Task: estimate the AM05 result for Hf2InN (space group P63/mmc).
Answer: unit cell volume (8 atoms) 130.5 Å³

Q: What does DFT-PBEsol give for ordered CuS0.5Se0.5 (space group P3m1)?
A: The unit cell volume is 214.8 Å³ and the number of atoms in the cell is 12.

Task: estimate the hybrid DFT (HSE06) result for hausmannite (Mn3O4).
Answer: cell volume V (Z = 4) 314.4 Å³ and volume per atom 11.23 Å³

Task: estimate the DFT (r2SCAN) result for MgRh2Al (space group P4/mmm).
Answer: volume of the unit cell (Z = 1) 55.64 Å³ and volume per atom 13.91 Å³

Task: estimate the DFT-PBEsol result for ordered SnS0.25Se0.75 (space group P4/mmm).
Answer: unit-cell volume 205.5 Å³, number of atoms in the cell 8 and volume per atom 25.69 Å³

Task: estimate the DFT (r2SCAN) result for inverse Heusler Mn2NiSi (remark: not the ground state; doubtful).
Answer: volume of the conventional unit cell (16 atoms) 192.7 Å³

Task: estimate the DFT-PBEsol result for AgCuAl2 (space group P63mc).
Answer: unit cell volume 121.1 Å³ and number of atoms in the cell 8

Q: What does DFT (r2SCAN) give for HfZr2PdNi3P4 (space group Pm)?
A: The unit cell volume (11 atoms) is 166.4 Å³.

Q: What does vdW-DF give for Ba3SrCa2S6 (space group Cm)?
A: The unit-cell volume (Z = 2) is 725.1 Å³ and the volume per atom is 30.21 Å³.

Q: What does r2SCAN+U give for wolframite-type NiMoO4?
A: The unit cell volume is 127.6 Å³, the number of atoms in the cell is 12 and the volume per atom is 10.63 Å³.

Q: What does DFT (r2SCAN) give for ScYAl2As4 (space group I4/mmm)?
A: The unit cell volume (16 atoms) is 336.2 Å³ and the volume per atom is 21.01 Å³.

Q: What does DFT (r2SCAN) give for NaZrNSe (space group Pmmn)?
A: The cell volume V (Z = 2) is 150.1 Å³.

Task: estimate the DFT-PBEsol result for BeHgS2 (space group P-4m2).
Answer: unit cell volume (Z = 1) 76.48 Å³ and volume per atom 19.12 Å³

Task: estimate the DFT-PBEsol result for NbZn2Tl (space group P4/mmm).
Answer: volume of the conventional unit cell (Z = 1) 67.23 Å³ and volume per atom 16.81 Å³

Q: What does DFT (r2SCAN) give for ZnGaAlO4 (space group Imma)?
A: The unit cell volume is 276.9 Å³, the number of atoms in the cell is 28 and the volume per atom is 9.890 Å³.

Q: What does PET-OMat-S (machine-learned potential) give for PdAuCoSn2 (space group P3m1)?
A: The unit cell volume is 93.36 Å³ and the number of formula units Z is 1.

Q: What does hybrid DFT (HSE06) give for MgCuSi (space group P4/nmm)?
A: The conventional cell volume is 94.90 Å³ and the number of atoms in the cell is 6.

Q: What does SCAN give for LaSH (space group P-6m2)?
A: The volume of the unit cell is 54.88 Å³, the number of formula units Z is 1 and the volume per atom is 18.29 Å³.

Q: What does DFT-PBEsol give for HfTi2Si3 (space group C2/c)?
A: The unit cell volume is 366.9 Å³, the number of atoms in the cell is 24 and the volume per atom is 15.29 Å³.

Task: estimate the DFT (LDA) result for Sc6FeTe2 (space group P-62m).
Answer: unit cell volume (9 atoms) 182.2 Å³

Task: estimate the DFT (r2SCAN) result for V2C (space group Pbcn).
Answer: cell volume 129.5 Å³, number of formula units Z 4 and volume per atom 10.79 Å³

Task: estimate the DFT-PBEsol result for Sc4Ge2O (space group I4/mmm).
Answer: unit cell volume 246.8 Å³, number of atoms in the cell 14 and volume per atom 17.63 Å³

Q: What does DFT (r2SCAN) give for Nb5Te4 (space group I4/m)?
A: The conventional cell volume (Z = 2) is 398.5 Å³ and the volume per atom is 22.14 Å³.

Q: What does DFT (LDA) give for RbPt4Pb (space group Cmmm)?
A: The volume of the unit cell is 246.5 Å³ and the number of atoms in the cell is 12.